Simulation summary

r2SCAN+rVV10 run on Ti₂InN(0001) (P6₃/mmc) on BaS₃(100) (P4̄2₁m) (remark: this method failed a lab check: work of separation) finished: work of separation (WoS) = 4.34 J/m2
r2SCAN+rVV10 run on Ge(110) (Fd3̄m) on CuInS₂(101) (I4̄2d), coincidence cell 2 finished: work of separation (WoS) = 1.17 J/m2, smallest cross-interface atomic separation = 2.31 angstrom, interfacial dipole = -0.427 eV
r2SCAN+rVV10 run on TiIr₃(100) (Pm3̄m) on RuS₂(100) (Pa3̄) (remark: this method failed a lab check: work of separation) finished: work of separation (WoS) = 3.39 J/m2
r2SCAN+rVV10 run on Ag(100) (Fm3̄m) on Ba₂PbO₄(001) (I4/mmm) (remark: this method failed a lab check: work of separation) finished: work of separation (WoS) = 0.704 J/m2
r2SCAN+rVV10 run on SrF₂(110) (Fm3̄m) on PbZrO₃(100) (Pbam), coincidence cell 2 finished: work of separation (WoS) = 0.694 J/m2, smallest cross-interface atomic separation = 2.23 angstrom, interfacial dipole = -0.956 eV
r2SCAN+rVV10 run on YB₁₂(100) (Fm3̄m) on CoAsS(010) (Pca2₁) (remark: this method failed a lab check: work of separation) finished: work of separation (WoS) = 1.82 J/m2
r2SCAN+rVV10 run on Cu₂HgGeS₄(001) (I4̄2m) on SrBi₂Ta₂O₉(100) (Cmc2₁) finished: work of separation (WoS) = 0.56 J/m2, smallest cross-interface atomic separation = 2.13 angstrom, interfacial dipole = -0.04 eV
r2SCAN+rVV10 run on Fd-3m YIr2(110) on Pnma GeSe(001) (remark: this method failed a lab check: work of separation) finished: work of separation (WoS) = 2.58 J/m2
r2SCAN+rVV10 run on Cu₃VS₄(110) (P4̄3m) on AlSb(110) (F4̄3m) finished: work of separation (WoS) = 0.797 J/m2, smallest cross-interface atomic separation = 2.34 angstrom, interfacial dipole = -0.615 eV
r2SCAN+rVV10 run on Ge₂ON₂(110) (Cmc2₁) on ZnO(112̄0) (P6₃mc) finished: work of separation (WoS) = 2.24 J/m2, smallest cross-interface atomic separation = 1.80 angstrom, interfacial dipole = 0.302 eV
r2SCAN+rVV10 run on NiO(100) (Fm3̄m) on SrBiO₃(010) (P2₁/c) finished: work of separation (WoS) = 1.23 J/m2, smallest cross-interface atomic separation = 1.95 angstrom, interfacial dipole = -0.15 eV
r2SCAN+rVV10 run on Ti₅Te₄(110) (I4/m) on Lu(101̄0) (P6₃/mmc) finished: work of separation (WoS) = 1.68 J/m2, smallest cross-interface atomic separation = 2.88 angstrom, contact potential difference (CPD) = 0.05 eV
r2SCAN+rVV10 run on Pd(100) (Fm3̄m) on Pt(100) (Fm3̄m), coincidence cell 3 finished: work of separation (WoS) = 4.67 J/m2, smallest cross-interface atomic separation = 2.75 angstrom, contact potential difference (CPD) = -0.684 eV
r2SCAN+rVV10 run on MgRh₂O₄(100) (Fd3̄m) on PtGeSe(010) (Pca2₁) finished: work of separation (WoS) = 1.50 J/m2, smallest cross-interface atomic separation = 2.11 angstrom, interfacial dipole = -0.0434 eV
r2SCAN+rVV10 run on MgTe(101̄0) (P6₃mc) on SrO(100) (Fm3̄m) finished: work of separation (WoS) = 0.72 J/m2, smallest cross-interface atomic separation = 1.98 angstrom, interfacial dipole = 3.00 eV
r2SCAN+rVV10 run on SrHfO₃(001)/Ba(110) interface (remark: this method failed a lab check: a work of adhesion's change between two substrates) finished: interfacial cleavage energy = 0.88 J/m2, metal–substrate work of adhesion Wa (not exceeding 2σ_metal) = 0.80 J/m2, Young's contact angle = 0 degrees
r2SCAN+rVV10 run on CoSi(110) (P2₁3) on BaMg₂Bi₂(0001) (P3̄m1) (remark: this method failed a lab check: work of separation) finished: work of separation (WoS) = 1.34 J/m2
r2SCAN+rVV10 run on SnO₂(101) (P4₂/mnm) on GaPO₄(101̄0) (P3₁21) finished: work of separation (WoS) = 1.16 J/m2, smallest cross-interface atomic separation = 1.85 angstrom, interfacial dipole = -0.663 eV
r2SCAN+rVV10 run on Y₂Si₂O₇(111)/Ir(111) interface (remark: this method failed a lab check: a work of adhesion's change between two substrates) finished: interfacial cleavage energy = 1.07 J/m2, metal–substrate work of adhesion Wa (not exceeding 2σ_metal) = 1.07 J/m2, Young's contact angle = 129 degrees
r2SCAN+rVV10 run on P21/m HfSe3(101) on F-43m GaAs(100) finished: work of separation (WoS) = 0.351 J/m2, smallest cross-interface atomic separation = 2.43 angstrom, interfacial dipole = 0.692 eV
r2SCAN+rVV10 run on Cu₃TaTe₄(100) (P4̄3m) on ZnSe(110) (F4̄3m) finished: work of separation (WoS) = 0.42 J/m2, smallest cross-interface atomic separation = 2.34 angstrom, interfacial dipole = 0.36 eV
r2SCAN+rVV10 run on BeO(101̄0) (P6₃mc) on PbS(100) (Fm3̄m) finished: work of separation (WoS) = 0.78 J/m2, smallest cross-interface atomic separation = 2.43 angstrom, interfacial dipole = 0.39 eV
r2SCAN+rVV10 run on ErSb(100) (Fm3̄m) on Ba₄Ta₂O₉(0001) (P6₃/m) (remark: this method failed a lab check: work of separation) finished: work of separation (WoS) = 0.21 J/m2
r2SCAN+rVV10 run on LaAsTe(101) (Pnma) on Cu₂CdSiTe₄(001) (I4̄2m) finished: work of separation (WoS) = 0.459 J/m2, smallest cross-interface atomic separation = 2.56 angstrom, interfacial dipole = -0.497 eV